DFT results

r2SCAN+rVV10 predicts that RhSiSe3Cl (P3m1) has a net moment m per formula unit of 0.00 μ_B. r²SCAN gives Mn$_2$Cu$_2$K$_3$F$_{12}$ (#12) a net moment m per formula unit of 7.00 μ_B. r2SCAN+D4 predicts that CdClF (#129) has a net moment m per formula unit of 0.00 μ_B. GGA-PBE gives strontium metasilicate (SrSiO$_3$) (#4) a net moment m per formula unit of 0.00 μ_B. r²SCAN gives Na2BeH4 (P21/m) a net moment m per formula unit of 0.00 μ_B. r²SCAN gives WTiB$_2$ (#26) a net moment m per formula unit of 0.00 μ_B. r2SCAN+rVV10 predicts that PuCsGeS$_4$ (#2) has a net moment m per formula unit of 5.00 μ_B. r²SCAN gives PdAc$_2$As$_2$ (#160) a net moment m per formula unit of 0.00 μ_B. GGA-PBE gives caesium hexafluoroarsenate (CsAsF$_6$) (#131) a net moment m per formula unit of 0.00 μ_B. r2SCAN+rVV10 gives CdI2-type iron dibromide (remark: other calculations of this phase find no net moment) a net moment m per formula unit of 4.00 μ_B. r²SCAN predicts that Ba7SnTa32O88 (P312) has a net moment m per formula unit of 0.00 μ_B. r²SCAN predicts that Ru$_2$VNbSb$_2$ (#6) has a net moment m per formula unit of 0.00 μ_B. r²SCAN gives TiLa$_3$P$_5$ (#193) a net moment m per formula unit of 0.00 μ_B. LDA+SOC gives PbAlMn (#107) (remark: another spin order may be lower) a net moment m per formula unit of 2.89 μ_B. r²SCAN gives Pt$_6$Co$_2$FeHf$_3$ (#12) (remark: another spin order may be lower) a net moment m per formula unit of 4.13 μ_B. optB88-vdW predicts that Al$_3$NiTi$_2$ (#194) (remark: doubtful) has a net moment m per formula unit of 1.46 μ_B. GGA-PBEsol gives NbCrN$_2$ (#166) (remark: another spin order may be lower) a net moment m per formula unit of 1.85 μ_B. GGA-PBE predicts that ZnCuYSi$_2$ (#119) has a net moment m per formula unit of 0.00 μ_B. r²SCAN predicts that NiAs-type PtSb (P63/mmc) has a net moment m per formula unit of 0.00 μ_B. r2SCAN+rVV10 gives TiSmO$_3$Cl (#12) (remark: 4f moments left out) a net moment m per formula unit of 0.00 μ_B. r²SCAN predicts that silver nickel oxide (AgNiO$_2$) (#59) has a net moment m per formula unit of 0.00 μ_B. r²SCAN gives LaTeCl (#129) a net moment m per formula unit of 0.00 μ_B. r²SCAN predicts that SnSi$_3$ (#115) has a net moment m per formula unit of 0.00 μ_B. r2SCAN+U gives iron(III) titanate (Fe$_2$TiO$_5$) (#15) a net moment m per formula unit of 0.00 μ_B. r²SCAN gives lead chloroiodide (PbICl) (#62) a net moment m per formula unit of 0.00 μ_B. r²SCAN predicts that bismuth manganese trioxide (BiMnO$_3$) (#160) has a net moment m per formula unit of 4.0 μ_B. r²SCAN predicts that Bi$_2$DyO$_4$I (#123) (remark: 4f moments left out) has a net moment m per formula unit of 0.00 μ_B. r²SCAN predicts that Tl$_4$Pd$_{11}$NiH$_3$ (#47) has a net moment m per formula unit of 0.00 μ_B. r2SCAN+rVV10 predicts that Be$_2$Zn$_2$CdS$_5$ (#4) has a net moment m per formula unit of 0.00 μ_B. r²SCAN predicts that TaSi$_2$P$_4$ (#160) has a net moment m per formula unit of 0.38 μ_B. r2SCAN+rVV10 gives Th$_2$AsPo$_5$ (#38) a net moment m per formula unit of 0.00 μ_B. r2SCAN+rVV10 gives AuNaCs (#164) a net moment m per formula unit of 0.00 μ_B.